Calculated properties

| Formula | Symmetry | Method | Result |
|---|---|---|---|
| LiGdSiTe4 | Pnma | DFT-r2SCAN | cell volume V (28 atoms) 923.2 Å³ |
| TaW3S7Te | P3m1 | rVV10 | cell volume V 238.0 Å³; number of atoms in the cell 12 |
| magnesium tungsten molybdenum selenide MgWMo2Se6 | C2/m | r2SCAN+rVV10 | cell volume V 814.4 Å³; number of formula units Z 4; volume per atom 20.36 Å³ |
| cryolite-type Na3GdBr6 | - | PBE+U | cell volume V 628.2 Å³; number of formula units Z 2 |